Computed values

Ba3CdSn2O8 (Pm) by r2SCAN → mean distance from Ba to its 7 nearest neighbours 2.736 Å, mean distance from Cd to its 7 nearest neighbours 2.513 Å
SnTlCl3 (R-3, #148) by TASK → calculated widest gap near the Fermi level 4.703 eV, calculated gap between filled and empty levels 4.703 eV
Cr2O5P (C2/c, #15) by r²SCAN+U (remark: without scattering by spins) → lattice thermal conductivity along a at 300 K by the Boltzmann equation in r2SCAN+U 9.34 W/(m K), lattice thermal conductivity along b at 300 K by the Boltzmann equation in r2SCAN+U 4.93 W/(m K), lattice thermal conductivity along c at 300 K by the Boltzmann equation in r2SCAN+U 6.01 W/(m K), lattice thermal conductivity in its best direction at 300 K by the Boltzmann equation in r2SCAN+U 9.35 W/(m K), mean lattice thermal conductivity with one isotope of each element at 300 K by the Boltzmann equation in r2SCAN+U 6.50 W/(m K)
Zn2Co4Mn2C (I4/mmm, #139) by r2SCAN → interband ε2 (3 eV) 14, interband ε2 (5 eV) 7.5
Al4Au2YSi (P4/nmm, #129) by HSE03 → density of states within about 0.4 eV of the Fermi level 0.193 states/eV per atom
Na5VO4F2 (Amm2) by r2SCAN → mean Bader basin volume (Na) 8.6 Å³, mean Bader basin volume (V) 7.6 Å³, mean Bader basin volume (O) 18.9 Å³, mean Bader basin volume (F) 18.1 Å³
MgCaTe2 (P4/mmm) by PBEsol → volume 28.7 Å³/atom
spinel Co2ZnS4(100) surface, spin polarisation off by r2SCAN (remark: may be polar) → surface energy 1.08 J/m2
ZrYB4 (P6/mmm, #191) by r2SCAN → calculated band gap 0.00 eV
Mn4BC (I422) by LAK → density of states within about 0.4 eV of the Fermi level 1.109 states/eV per atom
PtS2O8 (C2/m, #12), temperature: 600 K by r²SCAN+rVV10 → frequency below which heat is carried in 100 nm grains (50%) 70 cm-1, frequency below which heat is carried in 100 nm grains (90%) 336 cm-1
SnBF4I (C2/m, #12) by r²SCAN+rVV10 shifted to the HSE06 gap → onset of direct absorption at 1 per μm 4.33 eV, calculated onset above band gap 0.26 eV, onset of direct absorption at 10 per μm 4.72 eV, direct absorption at 589 nm 0.00 per μm, efficiency of an ideal solar cell 0.5 μm thick by direct absorption 0.0 %
TeOF2 (P2_1, #4), small hole polaron by r²SCAN+rVV10 → trapping energy 1.34 eV, level above valence band 3.05 eV, distortion energy 1.71 eV, hopping barrier 0.80 eV
La3Cu4P4 (Immm) by r2SCAN → unscreened plasma energy of free electrons 2.65 eV, least unscreened plasma energy over polarisations 2.31 eV, lowest plasmon 15.07 eV, sunlight absorbed by an opaque piece 54 %, daylight through a 10 nm film 29 %, width of hyperbolic range 0.00 eV
ZnY2S4 (Pnma, #62) by r2SCAN → electron Frohlich coupling 1.76, electron polaron binding 71 meV, electron polaron mass 0.98 m_e, hole Frohlich coupling 1.74, hole polaron binding 70 meV, hole polaron mass 1.0 m_e
ZnMn4Nb (F-43m, #216) by r2SCAN → absorption of a small sphere in water (400 to 700 nm) 12 μm²/μm³, absorption of a small sphere in water (700 to 1350 nm) 2.9 μm²/μm³
HgMgSe2 (Pmn2_1, #31) by r2SCAN → lattice thermal conductivity along a at 300 K by the Boltzmann equation in r2SCAN 1.17 W/(m K), lattice thermal conductivity along b at 300 K by the Boltzmann equation in r2SCAN 0.53 W/(m K), lattice thermal conductivity along c at 300 K by the Boltzmann equation in r2SCAN 0.93 W/(m K), free path beyond which half of the heat is carried at 300 K by the Boltzmann equation in r2SCAN 8.8 nm, mean lattice thermal conductivity with one isotope of each element at 300 K by the Boltzmann equation in r2SCAN 0.89 W/(m K), share of the heat-carrying phonons' scattering that is by four-phonon collisions at 300 K by the Boltzmann equation in r2SCAN 34.3 %
SnBeSb2 (I-42d, #122), hole carriers by HSE06 with spin–orbit coupling → Seebeck coefficient at 900 K (doping 1e+18 per cm³) 58 μV/K, Seebeck coefficient at 900 K (doping 1e+19 per cm³) 260 μV/K, Seebeck coefficient at 900 K (doping 1e+20 per cm³) 173 μV/K
PuBiYO2 (I4mm, #107) by r2SCAN → energy of formation -2.76 eV/atom
AlHg2AgS4 (I-42m, #121) by r2SCAN → rms displacement along one axis at 0 K (Ag) 0.057 Å, rms displacement along one axis at 0 K (Hg) 0.048 Å, rms displacement along one axis at 0 K (Al) 0.053 Å, rms displacement along one axis at 0 K (S) 0.054 Å
Au3Mg2Sr (Cmcm, #63) by r2SCAN → mean Bader charge (Sr) 1.46 e, mean Bader charge (Mg) 1.55 e, mean Bader charge (Au) -1.52 e
LaAg2BiO2Se2 (P4mm) by r2SCAN → strongest Raman line 175 cm-1, strongest Raman line percent of area 28, strongest Raman line efficiency 3500 ×10⁻⁹ per cm per sr, total Raman efficiency 12000 ×10⁻⁹ per cm per sr, mean electronic permittivity 8.98
Pd2KP2 (C2/m, #12) by r2SCAN → field gradient Vzz (K) 1.90 ×10²¹ V/m², field gradient's asymmetry (K) 0.59, quadrupole coupling size (K) 2.77 MHz, highest NQR line (K) 1.46 MHz, field gradient Vzz (P) -5.30 ×10²¹ V/m², field gradient's asymmetry (P) 0.72
La2AlSb4 (P-4m2) by r²SCAN+rVV10 → quadrupole coupling size (Al) 0.687 MHz, highest NQR line (Al) 0.206 MHz